Computed values

When BrCu₂I [No. 129] is calculated with r²SCAN+rVV10, the unit cell volume is 189.5 Å³ and the number of formula units Z is 2.